C-H-B glass (33 at.% H and 11 at.% B, balance C, density 2.242 g/cm³)
functional: r2SCAN+rVV10
remark: a learned potential made the glass; the glass is under strong stress; this method failed its lab check; its conductivities tend to be low
Allen-Feldman thermal conductivity (100 K): 0.408 W/(m K)
Allen-Feldman thermal conductivity (150 K): 0.717 W/(m K)
Allen-Feldman thermal conductivity (200 K): 1.01 W/(m K)
Allen-Feldman thermal conductivity (250 K): 1.26 W/(m K)
Allen-Feldman thermal conductivity (400 K): 1.80 W/(m K)
Allen-Feldman thermal conductivity (500 K): 2.01 W/(m K)